First-principles data

Q: What does DFT-HSE06 give for BiBa₂Li₂Sb in Imma (+2% biaxial strain in the (001) plane)?
A: The longest distance from Bi to its first shell of neighbours is 3.019 Å and the strain normal to the (001) plane is -1.526 %.